With r2SCAN with spin–orbit coupling, we obtain for NbFeRhPt (Pmmm) an orbital moments (spins along a, Pt) of 0.015 μB.

Calculations on NbMnP (Pnma) with r2SCAN with spin–orbit coupling yield an orbital moments (spins along c, Nb) of 0.003 μB and an orbital moments (spins along a, Nb) of -0.003 μB.

Calculations on Mn₂CoGe (P4/mmm) with r2SCAN with spin–orbit coupling yield an orbital moments (spins along c, Co) of 0.061 μB and an orbital moments (spins along a, Co) of 0.055 μB.

With r2SCAN with spin–orbit coupling, we obtain for YFeC (Imma) an orbital moments (spins along c, Fe) of 0.065 μB, an orbital moments (spins along c, C) of -0.003 μB, an orbital moments (spins along a, Y) of 0.002 μB and an orbital moments (spins along a, C) of 0.004 μB.

With r2SCAN with spin–orbit coupling, we obtain for La₃MnIn₃Ge₂ (P6̄2m) an orbital moments (spins along a, La) of 0.000 μB.

Calculations on VCoNi (Cmcm) with r2SCAN with spin–orbit coupling yield an orbital moments (spins along a, V) of 0.002 μB, an orbital moments (spins along a, Co) of 0.045 μB, an orbital moments (spins along a, Ni) of 0.003 μB, an orbital moments (spins along c, V) of 0.004 μB, an orbital moments (spins along c, Co) of 0.044 μB and an orbital moments (spins along c, Ni) of 0.008 μB.

With r2SCAN with spin–orbit coupling, we obtain for CsCrVCl₆ (P312) an orbital moments (spins along c, V) of -0.025 μB, an orbital moments (spins along [1 −1 0], Cr) of -0.019 μB and an orbital moments (spins along [1 −1 0], V) of -0.025 μB.

Calculations on GeV₄Te₈ (F4̄3m) with r2SCAN with spin–orbit coupling yield an orbital moments (spins along a, V) of -0.023 μB.